Simulation summary

HISS predicts that triclinic UNi2P2O10 in #2 has a volume of the conventional unit cell (Z = 1) of 186.7 Å³.

SCAN gives cubic ordered Ca3Sn0.5Si0.5N in #225 a volume of the conventional unit cell (40 atoms) of 902.8 Å³.

r²SCAN+D3(BJ) gives As8SeS5 in C2/m a volume of the conventional unit cell of 602.8 Å³ and a number of formula units Z of 2.

r²SCAN gives monoclinic Cu4ZrSnTe6 in #8 a volume of the conventional unit cell of 690.6 Å³, a number of formula units Z of 2 and a volume per atom of 28.77 Å³.

optB86b-vdW predicts that antiferroelectric orthorhombic lead hafnate has a volume of the conventional unit cell (40 atoms) of 563.6 Å³.

r²SCAN gives triclinic Ti4GeSi7 in #2 a volume of the conventional unit cell of 345.8 Å³ and a number of formula units Z of 2.

r²SCAN predicts that Ruddlesden-Popper barium orthoplumbate in #139 has a volume of the conventional unit cell of 248.6 Å³ and a number of formula units Z of 2.

LDA gives trigonal SbS in #164 a volume of the conventional unit cell of 286.7 Å³ and a number of atoms in the cell of 12.

rVV10 gives Sc2SnSi3O11 in P1 a volume of the conventional unit cell (Z = 1) of 250.2 Å³ and a volume per atom of 14.72 Å³.

r²SCAN gives CdC4N2H4Cl2 in C2/m a volume of the conventional unit cell of 343.0 Å³ and a number of atoms in the cell of 26.

GGA-PBE gives MoCo3 in Pm-3m a volume of the conventional unit cell of 46.31 Å³, a number of atoms in the cell of 4 and a volume per atom of 11.58 Å³.

optB88-vdW gives C14 TiCr2 in P63/mmc a volume of the conventional unit cell of 159.8 Å³ and a number of atoms in the cell of 12.

r²SCAN predicts that tetragonal CuAuGa2Al2 in #99 has a volume of the conventional unit cell of 203.9 Å³ and a number of formula units Z of 2.

r²SCAN gives orthorhombic GeRu3O8 in #71 a volume of the conventional unit cell (Z = 2) of 247.7 Å³.

PET-OMat-S (machine-learned potential) gives triclinic La2Fe2SiGe3 in #1 a volume of the conventional unit cell of 307.2 Å³ and a number of formula units Z of 2.

HSE gives AgCuSe in Cmme a volume of the conventional unit cell (Z = 4) of 292.8 Å³.

rev-vdW-DF2 predicts that monoclinic BiSb3Se6 in #8 has a volume of the conventional unit cell of 549.7 Å³, a number of formula units Z of 2 and a volume per atom of 27.49 Å³.

r²SCAN predicts that Pd2Au3Sn2 in C2/m has a volume of the conventional unit cell of 256.6 Å³, a number of formula units Z of 2 and a volume per atom of 18.33 Å³.

PET-MAD-S 1.6 (machine-learned potential) predicts that orthorhombic ordered Ta0.75Nb0.25C in #47 has a volume of the conventional unit cell of 89.15 Å³, a number of atoms in the cell of 8 and a volume per atom of 11.14 Å³.

r²SCAN gives YAsO3 in P21/m a volume of the conventional unit cell of 125.6 Å³ and a number of formula units Z of 2.

r²SCAN gives monoclinic ScZr3Fe3RuSn4 in #6 a volume of the conventional unit cell of 232.0 Å³, a number of atoms in the cell of 12 and a volume per atom of 19.33 Å³.

HSE gives tetragonal gold(I) iodide in #138 a volume of the conventional unit cell of 329.8 Å³, a number of formula units Z of 4 and a volume per atom of 41.22 Å³.

r²SCAN predicts that tetragonal Ca2NiAu3Al4 in #115 has a volume of the conventional unit cell of 192.5 Å³ and a number of atoms in the cell of 10.

MACE-MPA-0 (machine-learned potential) gives orthorhombic MgHg2O3 in #36 a volume of the conventional unit cell of 386.7 Å³ and a number of formula units Z of 4.